Simulation summary

potassium praseodymium yttrium telluride (K3PrY2Te6) (No. 12) by r²SCAN+rVV10 (remark: 4f levels left out) -> E_above_hull 3 meV/atom, density 4.65 g cm⁻³, SOC-corrected formation energy -1.653 eV/atom